DFT results

Compound  Symmetry  System  Theory  Average Mössbauer isomer shift (IS) referenced to ruthenium metal [mm/s]
Sc2Ru3Ga5  C2/c  99Ru Mössbauer spectrum  DFT (r2SCAN)  -0.43
Y6Ru2Ag  Immm, No. 71  99Ru Mössbauer spectrum  DFT (r2SCAN)  0.20
U3Ru4Al12  P63/mmc, No. 194  99Ru Mössbauer spectrum  DFT (r2SCAN)  -0.23
RuW2Te4  P1, No. 1  99Ru Mössbauer spectrum  r2SCAN+rVV10  -0.45
Hf6MnRu5  Immm, No. 71  99Ru Mössbauer spectrum  DFT (r2SCAN)  -0.06
MgRu5Al6  Immm, No. 71  99Ru Mössbauer spectrum  DFT (r2SCAN)  -0.46